Computed values

Q: What does MACE-MPA-0 (machine-learned potential) give for BaNiCu2 (R3m)?
A: The bulk modulus B is 49 GPa.

Task: estimate the DFT (r2SCAN) result for intermetallic Fe11Ru5 (P4/mmm, no. 123).
Answer: bulk modulus B 209 GPa

Task: estimate the DFT (r2SCAN) result for intermetallic YSc2Pd4Zn (R-3m, no. 166).
Answer: bulk modulus B 95 GPa

Task: estimate the r²SCAN+rVV10 result for C9H13NO2S (P21).
Answer: bulk modulus B 13 GPa

Task: estimate the PET-MAD-S 1.6 (machine-learned potential) result for Zn2SbBr (I-42d, no. 122).
Answer: bulk modulus B 31 GPa

Task: estimate the DFT (r2SCAN) result for scandium hafnium zirconium nitride (Sc3HfZr2N6) (C2/m, no. 12).
Answer: bulk modulus B 239 GPa

Task: estimate the DFT-PBEsol result for LuHfZr2N4 (P2/m).
Answer: bulk modulus B 253 GPa

Task: estimate the EAM (force field) result for MoCo2NiAl2 (I4mm).
Answer: bulk modulus B 107 GPa

Q: What does DFT (r2SCAN) give for intermetallic BaMg3Pt (Pm-3m, no. 221)?
A: The bulk modulus B is 45 GPa.

Q: What does DFT (r2SCAN) give for intermetallic Ca2MgGa3 (Cm, no. 8)?
A: The bulk modulus B is 48 GPa.

Q: What does DFT (r2SCAN) give for titanium chromium silicide (Ti2CrSi6) (C222, no. 21)?
A: The bulk modulus B is 167 GPa.

Q: What does DFT-PBEsol give for CuZr2N2Se2 (P2/m, no. 10)?
A: The bulk modulus B is 110 GPa.

Task: estimate the r²SCAN+rVV10 result for intermetallic Pd4Au3Ga (P4/mmm, no. 123).
Answer: bulk modulus B 177 GPa

Task: estimate the DFT (r2SCAN) result for intermetallic Mg4Pd2In3 (C2/m, no. 12).
Answer: bulk modulus B 66 GPa

Task: estimate the DFT-PBEsol result for Pd2P4S5O7 (P1).
Answer: bulk modulus B 34 GPa

Task: estimate the DFT-PBEsol result for intermetallic Ag8In (I4/mmm, no. 139).
Answer: bulk modulus B 112 GPa

Task: estimate the DFT (r2SCAN) result for intermetallic Ca2NiIr3 (R-3m, no. 166).
Answer: bulk modulus B 161 GPa

Task: estimate the DFT (r2SCAN) result for scandium silver silicide (Sc2AgSi2) (P4/mbm, no. 127).
Answer: bulk modulus B 104 GPa

Task: estimate the r²SCAN+rVV10 result for SrSn3Te4 (Cmmm).
Answer: bulk modulus B 44 GPa

Q: What does r²SCAN+U give for magnesium vanadium oxide (Mg4VO5) (P63/mmc, no. 194)?
A: The bulk modulus B is 170 GPa.

Task: estimate the r²SCAN+rVV10 result for Zr5As2Te4 (R-3m, no. 166).
Answer: bulk modulus B 60 GPa

Task: estimate the DFT (r2SCAN) result for yttrium bismuth iridium oxide (YBiIrO6) (P-31c, no. 163).
Answer: bulk modulus B 118 GPa

Q: What does PET-OMat-S (machine-learned potential) give for intermetallic Zr4PdAu (P4/mmm, no. 123)?
A: The bulk modulus B is 114 GPa.

Task: estimate the r²SCAN+rVV10 result for K3SnIrCl8 (Pmn21).
Answer: bulk modulus B 19 GPa

Q: What does DFT-PBEsol give for Ba3Zn3AsP2H3 (R3, no. 146)?
A: The bulk modulus B is 56 GPa.

Task: estimate the PET-OMat-S (machine-learned potential) result for BeNa2GeS4 (I-4).
Answer: bulk modulus B 39 GPa

Task: estimate the r²SCAN+rVV10 result for chromium sulfide (CrS2) (P-3m1, no. 164).
Answer: bulk modulus B 56 GPa

Task: estimate the DFT (r2SCAN) result for tantalum iron phosphide (TaFe6P4) (P-6m2, no. 187).
Answer: bulk modulus B 157 GPa

Task: estimate the DFT-PBEsol result for intermetallic Au15AgSn4 (P4/mmm, no. 123) (on the lattice of Pd15AgSn4).
Answer: bulk modulus B 300 GPa

Q: What does r²SCAN+rVV10 give for C6H8N2 (P21/c, no. 14)?
A: The bulk modulus B is 12 GPa.

Task: estimate the DFT (r2SCAN) result for intermetallic Ag2CuIn (P4/mmm, no. 123).
Answer: bulk modulus B 99 GPa

Task: estimate the DFT (r2SCAN) result for calcium beryllium oxide (Ca12Be17O29) (F-43m, no. 216).
Answer: bulk modulus B 113 GPa